Computed values

Task: estimate the HSE06 with independent particles result for zinc-blende GeSi (wavelength: 365).
Answer: electronic contribution to the relative permittivity from HSE06 bands at the independent-particle level 11.04